Cd2Al3GaSe8 [C2, #5]
functional: PET-OMat-S+D3(BJ) (machine-learned potential)
cell volume (28 atoms): 710.2 Å³
volume per atom: 25.36 Å³

LiSbSe2 [R-3m, #166]
functional: GAM
unit cell volume (hexagonal axes): 301.6 Å³
number of atoms in the cell: 12

Cu2C2N2SeO [P3m1, #156]
functional: r²SCAN
volume of the conventional unit cell (16 atoms): 273.3 Å³

HfGeN2 [P4/mmm, #123]
functional: PET-OMAD-S (machine-learned potential)
unit cell volume (Z = 1): 45.82 Å³

CuPdF6 [C2]
functional: r²SCAN
cell volume V: 183.2 Å³
number of atoms in the cell: 16

Pb4SnS3Se2 [I4/mmm, #139]
functional: MACE-MPA-0 (machine-learned potential)
volume of the conventional unit cell (Z = 2): 561.8 Å³
volume per atom: 28.09 Å³

BaLaS2 [C2/m, #12]
functional: r²SCAN
volume of the conventional unit cell (8 atoms): 229.7 Å³

CsPt2Se3 [R-3m, #166]
functional: r²SCAN
volume of the conventional unit cell (hexagonal axes, 36 atoms): 1041 Å³

HfZr3Si8 [Pm]
functional: GGA-PBEsol
cell volume V: 194.4 Å³
number of formula units Z: 1
volume per atom: 16.20 Å³

GaAl2P2As [Imm2, #44]
functional: GGA-PBE
unit cell volume: 262.7 Å³
number of atoms in the cell: 12

Gd24Ga7AlO48 [Cm, #8]
functional: r²SCAN
unit cell volume: 2213 Å³
number of atoms in the cell: 160

Os2GeSi [P2_1, #4]
functional: r²SCAN
unit cell volume: 113.0 Å³
number of atoms in the cell: 8

TaNb3Pt4 [Fmm2, #42]
functional: PET-OMAD-S (machine-learned potential)
conventional cell volume: 509.2 Å³
number of formula units Z: 4

Sr3InGaSn2 [Imm2, #44]
functional: r²SCAN
volume of the unit cell (14 atoms): 456.0 Å³
volume per atom: 32.57 Å³

hexagonal close-packed Pd
functional: EAM (force field)
cell volume (2 atoms): 29.65 Å³

KScNb2O6 [I-42m, #121]
functional: SevenNet-l3i5 (machine-learned potential)
cell volume (20 atoms): 250.6 Å³

anti-bixbyite Be3N2
functional: r²SCAN
unit cell volume (Z = 16): 534.4 Å³
volume per atom: 6.680 Å³

ErOI [P4/nmm]
functional: optB86b-vdW
unit cell volume: 137.9 Å³
number of formula units Z: 2

Eu2Hf2O7 [Fd-3m, #227]
functional: r²SCAN
unit cell volume: 1180 Å³
number of formula units Z: 8
volume per atom: 13.41 Å³

GeInSb3S7 [P3m1, #156]
functional: rVV10
unit cell volume: 288.5 Å³
number of atoms in the cell: 12
volume per atom: 24.04 Å³

La2AlTaO7 [Cmmm, #65]
functional: GGA-PBE
unit cell volume (Z = 2): 322.5 Å³

LuOsSi3 [I4mm]
functional: optB86b-vdW
cell volume: 169.1 Å³
number of formula units Z: 2
volume per atom: 16.91 Å³

C40 NbSi2 [P6222]
functional: AM05
cell volume (Z = 3): 128.6 Å³
volume per atom: 14.29 Å³

PdTiN2 [P63/mmc]
functional: SevenNet-l3i5 (machine-learned potential)
remark: doubtful: it relaxed to a cell whose proportions differ from the given one's by over 8%
volume of the unit cell: 84.73 Å³
number of formula units Z: 2
volume per atom: 10.59 Å³

FeCo4Pd2Pt3 [Pmm2, #25]
functional: SevenNet-l3i5 (machine-learned potential)
unit cell volume: 136.0 Å³
number of formula units Z: 1

Al2AsSb [R3m]
functional: PBEsol+D3(BJ)
unit cell volume (hexagonal axes, 12 atoms): 308.1 Å³
volume per atom: 25.68 Å³

GeSc2STe3 [R3m]
functional: rVV10
unit-cell volume (hexagonal axes, 21 atoms): 569.4 Å³

In2Te5 [I4/m, #87]
functional: r²SCAN
conventional cell volume (Z = 2): 505.4 Å³
volume per atom: 36.10 Å³

ZnSnO2 [Pca21]
functional: HSE06
cell volume V: 264.8 Å³
number of atoms in the cell: 16
volume per atom: 16.55 Å³

Ru4Pt3 [Imm2, #44]
functional: GGA-PBEsol
volume of the unit cell (Z = 2): 196.3 Å³
volume per atom: 14.02 Å³

CsHf3Bi2Sb3 [P6_3/mmc, #194]
functional: r2SCAN+rVV10
unit cell volume (18 atoms): 568.4 Å³

WPt3 [Pmmm, #47]
functional: GGA-PBEsol
unit cell volume (4 atoms): 60.07 Å³